{"formula": "TiN(001) deposited on Li3PO4(110)", "xc": "r2SCAN+rVV10 with HSE06 band edges", "electron barrier [eV]": 2.96}
{"formula": "Ir(111) deposited on 4H-type SiC(11−20)", "xc": "r2SCAN+rVV10 with HSE06 band edges", "electron barrier [eV]": 1.83, "measured": "Ir on SiC (4H): Schottky barrier for electrons = 1.46 eV (298 K, as-deposited contact, zero-bias apparent barrier, I-V)"}